Crystal	Symmetry	System	Theory	Remark	Result
brushite CaHPO₄·2H₂O	-	electrons in the conduction band	HSE06+SOC	-	Seebeck coefficient at 900 K and a carrier concentration of 1e+18 cm⁻³ -548 μV K⁻¹; Seebeck coefficient at 900 K and a carrier concentration of 1e+19 cm⁻³ -351 μV K⁻¹; Seebeck coefficient at 900 K and a carrier concentration of 1e+20 cm⁻³ -167 μV K⁻¹
SnHgAg₂Te₂Se₂	Fmm2	p-type carriers	r2SCAN+SOC	The undoped crystal's own electrons and holes change the coefficient by 10 μV/K or more up to 10¹⁹ per cm³ at 300 K, up to 10²⁰ at 600 K and up to 10²⁰ at 900 K, and the second set's often at heavier doping and lower temperature too. Those values, of which some even have their sign reversed, hang on the overlap, and on giving electrons and holes the same relaxation time. r2SCAN can close a real gap. HSE06 gives these bands a gap of 0.12 eV	Seebeck coefficient at 900 K and a carrier concentration of 1e+18 cm⁻³ -36 μV K⁻¹; Seebeck coefficient at 900 K and a carrier concentration of 1e+19 cm⁻³ -21 μV K⁻¹; Seebeck coefficient at 900 K and a carrier concentration of 1e+20 cm⁻³ 114 μV K⁻¹; Seebeck coefficient at 900 K and a carrier concentration of 1e+21 cm⁻³ 120 μV K⁻¹
matlockite-type strontium bromide fluoride	-	electrons in the conduction band	r2SCAN+SOC	-	Seebeck coefficient at 900 K and a carrier concentration of 1e+18 cm⁻³ -579 μV K⁻¹; Seebeck coefficient at 900 K and a carrier concentration of 1e+19 cm⁻³ -383 μV K⁻¹; Seebeck coefficient at 900 K and a carrier concentration of 1e+20 cm⁻³ -199 μV K⁻¹
BaMgH4	Cmcm	holes	HSE06+SOC	-	Seebeck coefficient at 900 K and a carrier concentration of 1e+18 cm⁻³ 566 μV K⁻¹; Seebeck coefficient at 900 K and a carrier concentration of 1e+19 cm⁻³ 370 μV K⁻¹; Seebeck coefficient at 900 K and a carrier concentration of 1e+20 cm⁻³ 185 μV K⁻¹; Seebeck coefficient at 900 K and a carrier concentration of 1e+21 cm⁻³ 64 μV K⁻¹
alpha-uranyl dihydroxide	-	electrons in the conduction band	HSE06+SOC	The electrons are so heavy that they may hop rather than move in bands, which the calculation assumes	Seebeck coefficient at 900 K and a carrier concentration of 1e+18 cm⁻³ -831 μV K⁻¹; Seebeck coefficient at 900 K and a carrier concentration of 1e+19 cm⁻³ -633 μV K⁻¹; Seebeck coefficient at 900 K and a carrier concentration of 1e+20 cm⁻³ -435 μV K⁻¹; Seebeck coefficient at 900 K and a carrier concentration of 1e+21 cm⁻³ -237 μV K⁻¹
RuSi₄P₄	P1	p-type carriers	HSE06+SOC	-	Seebeck coefficient at 900 K and a carrier concentration of 1e+18 cm⁻³ 757 μV K⁻¹; Seebeck coefficient at 900 K and a carrier concentration of 1e+19 cm⁻³ 559 μV K⁻¹; Seebeck coefficient at 900 K and a carrier concentration of 1e+20 cm⁻³ 362 μV K⁻¹; Seebeck coefficient at 900 K and a carrier concentration of 1e+21 cm⁻³ 174 μV K⁻¹
RhNb3(PO4)6	R3	holes	r2SCAN+SOC	The undoped crystal's own electrons and holes change the coefficient by 10 μV/K or more up to 10¹⁸ per cm³ at 900 K, and the second set's often at heavier doping and lower temperature too. Those values hang on the gap, and on giving electrons and holes the same relaxation time. r2SCAN usually makes a gap too narrow. HSE06 gives these bands a gap of 3.23 eV; The holes are so heavy that they may hop rather than move in bands, which the calculation assumes	Seebeck coefficient at 900 K and a carrier concentration of 1e+18 cm⁻³ 715 μV K⁻¹; Seebeck coefficient at 900 K and a carrier concentration of 1e+19 cm⁻³ 598 μV K⁻¹; Seebeck coefficient at 900 K and a carrier concentration of 1e+20 cm⁻³ 399 μV K⁻¹
Li2CaHfF8	I-4	holes	r2SCAN+SOC	The holes are so heavy that they may hop rather than move in bands, which the calculation assumes	Seebeck coefficient at 900 K and a carrier concentration of 1e+18 cm⁻³ 902 μV K⁻¹; Seebeck coefficient at 900 K and a carrier concentration of 1e+19 cm⁻³ 703 μV K⁻¹; Seebeck coefficient at 900 K and a carrier concentration of 1e+20 cm⁻³ 505 μV K⁻¹; Seebeck coefficient at 900 K and a carrier concentration of 1e+21 cm⁻³ 305 μV K⁻¹